First-principles data

| Formula | Symmetry | Theory | Result |
|---|---|---|---|
| Ge5Si | No. 11 | PET-MAD-S 1.6 (machine-learned potential) | unit cell volume (12 atoms) 268.8 Å³ |
| KMgBiI6 | No. 149 | DFT-HSE06 | unit cell volume (Z = 1) 407.5 Å³ |
| La4Mg3Zn | No. 229 | DFT-PBE | volume of the conventional unit cell 479.2 Å³; number of atoms in the cell 16 |
| InGaPAs | R3m | DFT-PBEsol | volume of the conventional unit cell (hexagonal axes) 288.4 Å³; number of atoms in the cell 12; volume per atom 24.03 Å³ |
| Cs3RbTe2 | P-4m2 | DFT-PBEsol | unit-cell volume (6 atoms) 331.2 Å³; volume per atom 55.21 Å³ |
| TaW7 | No. 123 | DFT (LDA) | unit-cell volume (Z = 1) 124.2 Å³ |
| Cd2Mg2SeTe3 | No. 160 | DFT-PBEsol | cell volume V (hexagonal axes) 767.6 Å³; number of formula units Z 3; volume per atom 31.98 Å³ |
| TaAlB4 | P6/mmm | DFT-r2SCAN | unit cell volume (Z = 1) 52.80 Å³; volume per atom 8.800 Å³ |
| Cd4(OH)BrCl4F2 | No. 166 | HSE06+D3 | unit-cell volume (hexagonal axes, 78 atoms) 1509 Å³; volume per atom 19.35 Å³ |
| ScCrF5 | No. 15 | r2SCAN+rVV10 | cell volume V (Z = 4) 394.8 Å³; volume per atom 14.10 Å³ |
| La2MnFeO6 | No. 148 | DFT-PBE | unit cell volume (hexagonal axes, 30 atoms) 357.3 Å³; volume per atom 11.91 Å³ |
| TiSiO4 (titanium orthosilicate) | No. 65 | DFT-PBE | unit cell volume (Z = 2) 113.0 Å³; volume per atom 9.417 Å³ |
| WIr3O8 | No. 10 | DFT-r2SCAN | cell volume (Z = 1) 131.7 Å³ |
| PbHfO3 | P4mm | DFT (LDA) | conventional cell volume (Z = 1) 68.49 Å³ |
| Hf2VS6 | R-3 | rev-vdW-DF2 | cell volume (hexagonal axes) 547.1 Å³; number of formula units Z 3 |
| CoAl2 | No. 139 | MACE-MPA-0 (machine-learned potential) | cell volume 75.58 Å³; number of formula units Z 2; volume per atom 12.60 Å³ |